At the PET-MAD, by classical dynamics level, ScHfF7 [Cmmm] (element: F, temperature: 800, vacancies: 0) shows a base-10 logarithm of the fluorine ionic conductivity (or its upper limit) in the pristine crystal at 800 K from molecular dynamics with a universal interatomic potential of -1.05 S/cm.